Simulation summary

PET-OMat-S (machine-learned potential) predicts that Na2ZnSnS4 (I-42m) has a unit cell volume of 408.9 Å³ and a number of formula units Z of 2.
GGA-PBEsol gives Mg3ZnSn2Si2O12 (P1) a unit-cell volume (20 atoms) of 224.0 Å³.
r2SCAN+U predicts that rhodonite (manganese(II) metasilicate) has a cell volume V (50 atoms) of 582.5 Å³ and a volume per atom of 11.65 Å³.
r2SCAN meta-GGA gives CsPt3Tl (P-3m1) a cell volume V of 363.9 Å³ and a number of atoms in the cell of 10.
r2SCAN meta-GGA gives tetragonal BaSr$_2$SiO$_5$ (I4/mcm) a unit cell volume (36 atoms) of 535.7 Å³.
HSE06+D3 gives tetragonal ordered YOBr$_{0.5}$I$_{0.5}$ (P4mm) a unit cell volume of 134.6 Å³, a number of atoms in the cell of 6 and a volume per atom of 22.44 Å³.
r2SCAN+D3(BJ) gives WMo3Se8 (P-6m2) a unit cell volume of 245.8 Å³, a number of formula units Z of 1 and a volume per atom of 20.48 Å³.
r2SCAN meta-GGA predicts that monoclinic Mg$_2$NbN$_3$ (P2$_1$/c) has a cell volume of 252.0 Å³, a number of formula units Z of 4 and a volume per atom of 10.50 Å³.
rSCAN gives tetragonal InSc$_2$GaN$_4$ (I$\bar{4}$m2) a unit cell volume of 180.9 Å³, a number of formula units Z of 2 and a volume per atom of 11.31 Å³.
r2SCAN meta-GGA gives rhombohedral Ti$_{13}$Mn$_5$Cu$_6$O$_4$ (R$\bar{3}$m) a unit-cell volume (hexagonal axes) of 1089 Å³ and a number of atoms in the cell of 84.
GGA-PBE gives trigonal HfW$_5$N$_6$ (P$\bar{3}$1m) a conventional cell volume (Z = 1) of 125.5 Å³.
r2SCAN meta-GGA predicts that monoclinic NaLiCdO$_2$ (C2/m) has a unit cell volume of 231.6 Å³, a number of formula units Z of 4 and a volume per atom of 11.58 Å³.
BEEF-vdW predicts that Rb2SBr4I2 (C2/m) has a unit cell volume (Z = 2) of 686.9 Å³.
MACE-MPA-0 (machine-learned potential) predicts that tetragonal TiWCN (P4/mmm) has a cell volume of 39.62 Å³, a number of formula units Z of 1 and a volume per atom of 9.906 Å³.
r2SCAN meta-GGA gives tetragonal BaSc$_2$O$_2$ (I4/mmm) a volume of the conventional unit cell (10 atoms) of 245.6 Å³ and a volume per atom of 24.56 Å³.
GGA-PBEsol gives Rb2Ag2TiSe4 (C222) a conventional cell volume (18 atoms) of 500.0 Å³ and a volume per atom of 27.78 Å³.
GGA-PBEsol gives Zn4Hg2Se2TeS3 (C2) a unit cell volume of 565.0 Å³ and a number of atoms in the cell of 24.
r2SCAN meta-GGA predicts that orthorhombic Zn$_3$Se$_2$S (Imm2) has a unit cell volume of 259.5 Å³ and a number of formula units Z of 2.
DFT-LDA predicts that monoclinic ScTeBr (C2/m) has a unit cell volume of 386.6 Å³ and a number of atoms in the cell of 12.
DFT-LDA predicts that orthorhombic Sn$_2$CSi$_5$ (Cmm2) has a volume of the unit cell of 313.0 Å³ and a number of formula units Z of 2.
HSE06 hybrid DFT predicts that tetragonal In$_2$CO (I$\bar{4}$2d) has a unit cell volume (16 atoms) of 260.6 Å³ and a volume per atom of 16.29 Å³.
r2SCAN meta-GGA gives orthorhombic Mg$_3$Ga$_2$O$_6$ (Pmc2$_1$) a cell volume of 420.2 Å³ and a number of atoms in the cell of 44.
r2SCAN meta-GGA gives tetragonal Rb$_2$CdGeTe$_4$ (I$\bar{4}$2m) a unit-cell volume (Z = 2) of 580.0 Å³.
r2SCAN meta-GGA gives orthorhombic KLi$_2$As (Pmmn) a unit cell volume of 186.1 Å³, a number of atoms in the cell of 8 and a volume per atom of 23.26 Å³.
r2SCAN meta-GGA predicts that Sr2AuO2Cl (R-3m) has a unit cell volume (hexagonal axes, Z = 3) of 398.9 Å³.
Stillinger-Weber (force field) gives rhombohedral Cd$_2$Hg$_3$S$_5$ (R3m) a cell volume V (hexagonal axes) of 750.4 Å³, a number of formula units Z of 3 and a volume per atom of 25.01 Å³.
r2SCAN meta-GGA gives Cs2KSnOF5 (I4mm) a unit cell volume of 392.4 Å³ and a number of atoms in the cell of 20.
GGA-PBEsol predicts that 4H-carborundum (P6$_3$mc) has a volume of the unit cell of 83.88 Å³ and a number of formula units Z of 4.
r2SCAN+D4 predicts that orthorhombic NaBaP$_3$O$_9$ (P2$_1$2$_1$2$_1$) has a unit-cell volume (Z = 4) of 773.9 Å³.
r2SCAN+D3(BJ) gives tetragonal CsO$_4$Br (I4$_1$/amd) a volume of the conventional unit cell (Z = 4) of 473.2 Å³ and a volume per atom of 19.72 Å³.
r2SCAN+rVV10 predicts that orthorhombic LiTlThSe$_3$ (Cmcm) has a volume of the conventional unit cell of 666.2 Å³, a number of atoms in the cell of 24 and a volume per atom of 27.76 Å³.
r2SCAN+rVV10 gives tetragonal Cs$_4$K$_3$Mg$_6$F$_{19}$ (I4/mmm) a volume of the unit cell (Z = 2) of 913.3 Å³.